Simulation summary

tetragonal KFeIrP2 (I-4m2)
functional: DFT-r2SCAN
nearest neighbours (Fe–P): 2.30 Å
nearest neighbours (Ir–P): 2.30 Å
nearest neighbours (K–P): 3.42 Å

rhombohedral CdGaPS (R3m)
functional: DFT-r2SCAN
refractive indices for light polarised (across c): 2.743
refractive indices for light polarised (along c): 2.719

triclinic Li3FeHP2O8 (P-1)
functional: r2SCAN+U
field gradient Vzz (P): 2.22 ×10²¹ V/m²
field gradient's asymmetry (P): 0.44

Al2MoTe4 (C2/m)
functional: r2SCAN+rVV10
formation energy: -0.36 eV/atom

trigonal TaWNb2C4 (P3m1)
functional: PET-OMat-S (machine-learned potential)
lowest optical phonon at the zone centre (negative if imaginary): 85.72 cm⁻¹

BiInS3 (P21/m)
functional: DFT-r2SCAN
lattice constant a: 6.605 Å
lattice constant b: 3.899 Å
lattice constant c: 10.01 Å
density: 5.412 g/cm³
mean distance to the nearest neighbour: 2.646 Å
β of the conventional cell: 90.22 °

hexagonal SiGe (P-6m2), biaxial ε∥ = -0.75%, (10-10) plane
functional: PET-MAD-S 1.6 (machine-learned potential)
volume: 21.2 Å³/atom

amorphous hafnium aluminum tantalum oxide (Hf0.7Al0.23Ta0.07O1.92)
functional: r2SCAN+rVV10
remark: a learned potential made the glass
density: 8.12 g/cm³